Computed values

| formula | space group | case | theory | remark | result |
|---|---|---|---|---|---|
| ordered HfTaSe0.75S0.25 | I4mm | - | optB88-vdW | - | D(E) averaged from about 0.4 eV below to about 0.4 eV above EF 0.538 states/eV per atom |
| CaNi4SiP2 | P4/mmm | - | PET-OMat-S (machine-learned potential) | - | formation energy -0.69 eV atom⁻¹ |
| Sr2NiTeO6 | Fm-3m | (110) surface, ending in 2 O over Sr2NiTeO2 | r²SCAN+U | - | shift of the outer O atoms toward the vacuum, relative to the slab midplane -0.15 Å |
| MgTcF6 | P-31c | - | r²SCAN shifted to the HSE06 gap | - | direct absorption edge (α = 1 μm⁻¹) 4.54 eV; calculated optical absorption onset relative to Eg 0.07 eV; direct absorption edge (α = 10 μm⁻¹) 7.26 eV; α at 589 nm (direct transitions only) 0.00 per μm; ideal solar conversion efficiency of a 0.5 micron thick PV cell without phonon-assisted absorption 0.0 % |
| Sc4GeSbTe2 | P2/m | - | DFT-r2SCAN | - | Sb 5s electron count per atom (filled states) 1.6; occupied Sb 5s band centre relative to EF -10.00 eV; Sb 5p electron count per atom (filled states) 4.0; occupied Sb 5p band centre relative to EF -3.01 eV; Te 5s electron count per atom (filled states) 1.7; occupied Te 5s band centre relative to EF -12.37 eV |
| Ba7RhAu4 | Cm | - | DFT-r2SCAN | - | Ba 5p electron count per atom (filled states) 6.0; occupied Ba 5p band centre relative to EF -14.24 eV; Rh 4d electron count per atom (filled states) 9.1; occupied Rh 4d band centre relative to EF -1.65 eV; Au 5d electron count per atom (filled states) 9.9; occupied Au 5d band centre relative to EF -4.68 eV |
| ordered Sc0.25Al0.75N | Cm | antisite Al on the Sc sublattice (AlSc) | r²SCAN with HSE06 band edges | further charges may be stable; Its formation energy is below zero at every Fermi level, so either the crystal takes up this defect in bulk, or a competing phase that would limit it isn't listed | free-to-bound emission linewidth at 300 K (electron capture in charge state +1) 0.57 eV |
| Zr2NbB6 | P6/mmm | - | DFT-r2SCAN | - | Zr 4d partial density of states at the Fermi level per eV per Zr atom 0.34; Nb 4d partial density of states at the Fermi level per eV per Nb atom 0.65; B 2p partial density of states at the Fermi level per eV per B atom 0.076 |